[DFT-r2SCAN] CaNi2Zn9 (No. 141): product of resistivity and electron mean free path along the least favourable axis = 15.9 ×10⁻¹⁶ Ω m²
[DFT-r2SCAN] Al2Hf6Rh (No. 189): product of resistivity and electron mean free path along the least favourable axis = 27.9 ×10⁻¹⁶ Ω m²
[DFT-r2SCAN] Mg2ZnZr (No. 51): product of resistivity and electron mean free path along the least favourable axis = 30.8 ×10⁻¹⁶ Ω m²
[DFT-r2SCAN] Fe4Pd5Pt4 (No. 87): product of resistivity and electron mean free path along the least favourable axis = 20.0 ×10⁻¹⁶ Ω m², current spin polarisation P = 65 %
[DFT-r2SCAN] HfNi2Pt (Cmcm): product of resistivity and electron mean free path along the least favourable axis = 67.1 ×10⁻¹⁶ Ω m²
[DFT-r2SCAN] PdSc2 (No. 189): product of resistivity and electron mean free path along the least favourable axis = 33.5 ×10⁻¹⁶ Ω m²
[r²SCAN+rVV10] BeI5Y4 (No. 12): product of resistivity and electron mean free path along the least favourable axis = 164 ×10⁻¹⁶ Ω m²
[DFT-r2SCAN] GeNi3Y4 (No. 25): product of resistivity and electron mean free path along the least favourable axis = 51.2 ×10⁻¹⁶ Ω m²
[DFT-r2SCAN] MoTa3 (No. 71): product of resistivity and electron mean free path along the least favourable axis = 10.9 ×10⁻¹⁶ Ω m²
[DFT-r2SCAN] Ge3Sc5 (No. 193): product of resistivity and electron mean free path along the least favourable axis = 40.1 ×10⁻¹⁶ Ω m²
[DFT-r2SCAN] Ti2Zr (No. 63): product of resistivity and electron mean free path along the least favourable axis = 23.8 ×10⁻¹⁶ Ω m²
[DFT-r2SCAN] Ag2Ga5 (R-3m): product of resistivity and electron mean free path along the least favourable axis = 12.7 ×10⁻¹⁶ Ω m²
[DFT-r2SCAN] As3SSc8Te4 (No. 166): product of resistivity and electron mean free path along the least favourable axis = 47.3 ×10⁻¹⁶ Ω m²
[DFT-r2SCAN] La4RhIrAu2 (P2/m): product of resistivity and electron mean free path along the least favourable axis = 28.1 ×10⁻¹⁶ Ω m²
[DFT-r2SCAN] Nb6RhTi2 (No. 12): product of resistivity and electron mean free path along the least favourable axis = 11.5 ×10⁻¹⁶ Ω m²
[DFT-r2SCAN] GePt9Y2 (No. 123): product of resistivity and electron mean free path along the least favourable axis = 27.2 ×10⁻¹⁶ Ω m²
[DFT-r2SCAN] BaMg2Ag2 (I4/mmm): product of resistivity and electron mean free path along the least favourable axis = 19.9 ×10⁻¹⁶ Ω m²
[DFT-r2SCAN] Ca2Pt2Sr (No. 36): product of resistivity and electron mean free path along the least favourable axis = 95.2 ×10⁻¹⁶ Ω m²
[DFT-r2SCAN] Cu4Ga3NiY2 (No. 115): product of resistivity and electron mean free path along the least favourable axis = 20.0 ×10⁻¹⁶ Ω m²
[DFT-r2SCAN] Ba3Cd4La (No. 123): product of resistivity and electron mean free path along the least favourable axis = 47.3 ×10⁻¹⁶ Ω m², current spin polarisation P = -13 %
[DFT-r2SCAN] Ca3Ga2Zn4 (No. 12): product of resistivity and electron mean free path along the least favourable axis = 26.6 ×10⁻¹⁶ Ω m²
[DFT-r2SCAN] Al3Ga4La2Pd (No. 115): product of resistivity and electron mean free path along the least favourable axis = 43.2 ×10⁻¹⁶ Ω m²
[DFT-r2SCAN] MoZn3 (Cmmm): product of resistivity and electron mean free path along the least favourable axis = 39.9 ×10⁻¹⁶ Ω m²
[DFT-r2SCAN] Ca2Pt3Si5 (Ibam): product of resistivity and electron mean free path along the least favourable axis = 28.2 ×10⁻¹⁶ Ω m²